HSE06 + spin-orbit coupling run on rhombohedral MgHfF6 (magnesium hafnium fluoride) (space group R-3), free carriers (electrons) finished: thermoelectric power at 300 K and a carrier density of 1e+18 cm⁻³ = -447 μV/K, thermoelectric power at 300 K and a carrier density of 1e+19 cm⁻³ = -258 μV/K
HSE06 + spin-orbit coupling run on tetragonal Ag4HfTe4 (silver hafnium telluride) (space group I-42m), p-type conduction finished: thermoelectric power at 300 K and a carrier density of 1e+18 cm⁻³ = 502 μV/K, thermoelectric power at 300 K and a carrier density of 1e+19 cm⁻³ = 308 μV/K, thermoelectric power at 300 K and a carrier density of 1e+20 cm⁻³ = 143 μV/K, thermoelectric power at 300 K and a carrier density of 1e+21 cm⁻³ = 54 μV/K
r2SCAN + spin-orbit coupling run on orthorhombic PtSiS (space group Pca21), p-type conduction finished: thermoelectric power at 300 K and a carrier density of 1e+18 cm⁻³ = 550 μV/K, thermoelectric power at 300 K and a carrier density of 1e+19 cm⁻³ = 357 μV/K, thermoelectric power at 300 K and a carrier density of 1e+20 cm⁻³ = 192 μV/K, thermoelectric power at 300 K and a carrier density of 1e+21 cm⁻³ = 68 μV/K
r2SCAN + spin-orbit coupling run on monoclinic Ag2HgSiTe2Se2 (space group C2), p-type conduction (remark: The undoped crystal's own electrons and holes change the coefficient by 10 μV/K or more up to 10¹⁸ per cm³ at 600 K and up to 10¹⁹ at 900 K, and the second set's often at heavier doping and lower temperature too. Those values, of which some even have their sign reversed, hang on the gap, and on giving electrons and holes the same relaxation time. r2SCAN usually makes a gap too narrow. HSE06 gives these bands a gap of 0.88 eV) finished: thermoelectric power at 300 K and a carrier density of 1e+18 cm⁻³ = 442 μV/K, thermoelectric power at 300 K and a carrier density of 1e+19 cm⁻³ = 260 μV/K, thermoelectric power at 300 K and a carrier density of 1e+20 cm⁻³ = 146 μV/K, thermoelectric power at 300 K and a carrier density of 1e+21 cm⁻³ = 70 μV/K
HSE06 + spin-orbit coupling run on triclinic NaBrO2·3H2O (space group P-1), p-type conduction (remark: The holes are so heavy that they may hop rather than move in bands, which the calculation assumes) finished: thermoelectric power at 300 K and a carrier density of 1e+18 cm⁻³ = 680 μV/K, thermoelectric power at 300 K and a carrier density of 1e+19 cm⁻³ = 482 μV/K, thermoelectric power at 300 K and a carrier density of 1e+20 cm⁻³ = 285 μV/K, thermoelectric power at 300 K and a carrier density of 1e+21 cm⁻³ = 102 μV/K
r2SCAN + spin-orbit coupling run on tetragonal C24H20BRb (space group I-42m), p-type conduction (remark: The holes are so heavy that they may hop rather than move in bands, which the calculation assumes) finished: thermoelectric power at 300 K and a carrier density of 1e+18 cm⁻³ = 806 μV/K, thermoelectric power at 300 K and a carrier density of 1e+19 cm⁻³ = 607 μV/K, thermoelectric power at 300 K and a carrier density of 1e+20 cm⁻³ = 408 μV/K, thermoelectric power at 300 K and a carrier density of 1e+21 cm⁻³ = 204 μV/K
HSE06 + spin-orbit coupling run on tetragonal ordered Mg0.5Cd0.5SiP2 (space group I-4), p-type conduction finished: thermoelectric power at 300 K and a carrier density of 1e+18 cm⁻³ = 494 μV/K, thermoelectric power at 300 K and a carrier density of 1e+19 cm⁻³ = 317 μV/K, thermoelectric power at 300 K and a carrier density of 1e+20 cm⁻³ = 212 μV/K, thermoelectric power at 300 K and a carrier density of 1e+21 cm⁻³ = 110 μV/K
r2SCAN + spin-orbit coupling run on calcium ferrite-type CaAl2O4, p-type conduction finished: thermoelectric power at 300 K and a carrier density of 1e+18 cm⁻³ = 625 μV/K, thermoelectric power at 300 K and a carrier density of 1e+19 cm⁻³ = 427 μV/K, thermoelectric power at 300 K and a carrier density of 1e+20 cm⁻³ = 236 μV/K, thermoelectric power at 300 K and a carrier density of 1e+21 cm⁻³ = 90 μV/K